C15 LaRu2 [Fd-3m, No. 227], (111) facet, half a layer of Ru termination above La
functional: DFT (r2SCAN)
magnetic moment within the atomic spheres of the uppermost Ru atoms: 0.37 Bohr magnetons

CeClTe [Pnma, No. 62], (001) facet, Cl termination above Ce
functional: r2SCAN+rVV10
magnetic moment within the atomic spheres of the uppermost Ce atoms: 1.01 Bohr magnetons

Sr4Ru3O10 [Cmce], (100) surface, ending in O over Sr
functional: DFT (r2SCAN)
magnetic moment within the atomic spheres of the uppermost Ru atoms: 1.10 Bohr magnetons

FeO8SbSr4 [Cmmm, No. 65], (110) facet, half a layer of Fe termination above Sr
functional: r2SCAN+U
magnetic moment within the atomic spheres of the uppermost Fe atoms: 3.45 Bohr magnetons

FeO11P3 [C2/c, No. 15], (10-1) facet, O termination above O
functional: r2SCAN+U
magnetic moment within the atomic spheres of the uppermost Fe atoms: 3.97 Bohr magnetons

AsCuMn [Pnma, No. 62], (210) facet, As termination above Mn
functional: DFT (r2SCAN)
magnetic moment within the atomic spheres of the uppermost Mn atoms: 4.12 Bohr magnetons

CoErSi [Pnma, No. 62], (001) facet, Er termination above Si
functional: DFT (r2SCAN)
remark: 4f moments left out
magnetic moment within the atomic spheres of the uppermost Co atoms: 1.47 Bohr magnetons

Al8Fe2La [Pbam, No. 55], (010) facet, Al termination above LaAl, Al, Al, Al, Fe, Fe, Al and 3 Al
functional: DFT (r2SCAN)
magnetic moment within the atomic spheres of the uppermost Fe atoms: 1.41 Bohr magnetons

clinopyroxene GeMnO3, (001) facet, O termination above O and O
functional: r2SCAN+U
magnetic moment within the atomic spheres of the uppermost Mn atoms: 4.06 Bohr magnetons

F6TiV [Fm-3m, No. 225], (210) facet, F (out of TiVF4) termination above half a layer of F, TiVF3 (out of TiVF4) and 2 F
functional: r2SCAN+U
magnetic moment within the atomic spheres of the uppermost V atoms: 2.13 Bohr magnetons

EuPt2 [Fd-3m, No. 227], (111) facet, half a layer of Pt termination above Eu
functional: DFT (r2SCAN)
magnetic moment within the atomic spheres of the uppermost Eu atoms: 6.87 Bohr magnetons

FeS4V2 [C2/m, No. 12], (110) facet, S termination above V
functional: DFT (r2SCAN)
magnetic moment within the atomic spheres of the uppermost V atoms: 1.11 Bohr magnetons
magnetic moment within the atomic spheres of the uppermost Fe atoms: 3.29 Bohr magnetons